Calculated properties

1. Mo2Ir3Zn (P4/mmm): MACE-MPA-0 (machine-learned potential) conventional cell volume (Z = 1) 88.19 Å³
2. In2Ga3Sc3N8 (Pm): PET-OMAD-S (machine-learned potential) volume of the unit cell 213.7 Å³, number of formula units Z 1
3. Dy2CuGe4O12 (P-1): DFT-r2SCAN volume of the unit cell 250.4 Å³, number of atoms in the cell 19
4. HfTiLi (P4/nmm): PET-OMAD-S (machine-learned potential) unit cell volume 111.8 Å³, number of atoms in the cell 6
5. HfWC2 (R-3m): DFT-r2SCAN volume of the conventional unit cell (hexagonal axes, Z = 3) 135.1 Å³, volume per atom 11.26 Å³
6. BaCaOsO6 (P3): MACE-MPA-0 (machine-learned potential) cell volume V 124.8 Å³, number of formula units Z 1, volume per atom 13.86 Å³
7. La2ZnPdO6 (R-3): DFT-r2SCAN unit cell volume (hexagonal axes, Z = 3) 370.9 Å³
8. C4OS5 (Pc): HSE06+D3 unit cell volume 390.5 Å³, number of formula units Z 2, volume per atom 19.52 Å³
9. Al2B2AsP3 (Pm): DFT-r2SCAN unit-cell volume (8 atoms) 130.8 Å³
10. CuNi7Sn8 (P-3m1): SevenNet-0 (machine-learned potential) unit-cell volume (16 atoms) 282.2 Å³, volume per atom 17.64 Å³
11. Pb4Sn4S2TeSe5 (Pm): PET-MAD-S 1.6 (machine-learned potential) unit-cell volume (16 atoms) 462.8 Å³, volume per atom 28.93 Å³
12. MgCoNi2N (P4/mmm): SevenNet-0 (machine-learned potential) cell volume V (5 atoms) 54.96 Å³